Simulation summary

- Cu$_{2}$ZnO$_{4}$ in I4$_{1}$/a, -2.4% biaxial strain parallel to (001): GGA-PBEsol (remark: doubtful) m$_{h}$* (harmonic average over directions) 3.133 m₀
- CdGaSbSe in R3m, holes: HSE06 + spin-orbit coupling Seebeck coefficient α for a doping density of 1e+18/cm³ at 900 K 484 uV/K, Seebeck coefficient α for a doping density of 1e+19/cm³ at 900 K 319 uV/K, Seebeck coefficient α for a doping density of 1e+20/cm³ at 900 K 160 uV/K
- La$_{3}$AgSiS$_{7}$ in P6$_{3}$, electron transport: r²SCAN + spin-orbit coupling Seebeck coefficient α for a doping density of 1e+18/cm³ at room temperature -570 uV/K, Seebeck coefficient α for a doping density of 1e+19/cm³ at room temperature -372 uV/K, Seebeck coefficient α for a doping density of 1e+20/cm³ at room temperature -178 uV/K
- Zr$_{2}$MoGa in P4/mmm: r²SCAN bulk modulus 133 GPa
- Ni$_{6}$SiO$_{8}$ in Fm$\bar{3}$m, temperature: 300: r²SCAN+U (remark: without scattering by spins) largest principal value of the r2SCAN+U BTE lattice thermal conductivity tensor at room temperature 16.29 W/(m·K), average lattice thermal conductivity of the isotopically pure crystal at room temperature (BTE, r2SCAN+U) 16.63 W/(m·K), BTE-calculated LTC along the a axis at room temperature using r2SCAN+U 16.29 W/(m·K), lattice thermal conductivity along the b axis at room temperature (BTE, r2SCAN+U) 16.29 W/(m·K), κ$_{ph}$ ∥ c (300 K, BTE, r2SCAN with Hubbard U) 16.29 W/(m·K)
- Ba4MgIn3 in R-3m: PET-OMat-S (machine-learned potential) volume 40 A^3/atom
- Ga$_{2}$Al$_{6}$P$_{6}$S$_{3}$ in Cmc2$_{1}$: r²SCANh high-frequency dielectric constant ε$_{∞}$ 6.37, min ω$_{opt}$(Γ) 55 cm⁻¹, highest Γ-point phonon frequency including LO–TO splitting 555 cm⁻¹
- RbLiZnSe$_{2}$ in I$\bar{4}$m2: GGA-PBEsol lowest zone-centre optic mode frequency (negative when imaginary) 64.52 cm⁻¹, average electronic part of the relative permittivity 5.261, polarization-averaged long-wavelength refractive index 2.294
- W$_{3}$Se$_{4}$S$_{2}$ in P$\bar{6}$m2, substitutional F on the S site (F$_{\mathrm{S}}$), in the growth environment that most promotes this defect: r²SCAN+rVV10 with HSE06 band edges (remark: The perfect crystal gains by a distortion that a defect or a carrier set off in another calculation, so it is probably unstable at 0 K, and these numbers are for the undistorted form) formation energy with the Fermi level at midgap 1.87 eV
- Na$_{2}$PdF$_{4}$ (1 1 $\bar{1}$) in P2$_{1}$/c, outermost layer F, subsurface F and F, from the bulk band edges: HSE06 surface electron affinity 3.3 eV
- Ni3Pd2 in R-3m, (10-11) surface, ending in Ni over Pd, Ni and Pd: r²SCAN γ$_{surf}$ 1.8 J/m2
- Fd-3m ZnAl2O4(110) on Cmc21 ZrGeTe4(010): r²SCAN+rVV10 work of separation W$_{sep}$ 0.53 J/m2, shortest distance across the interface 2.28 Å, dipole potential step across the interface 0.57 eV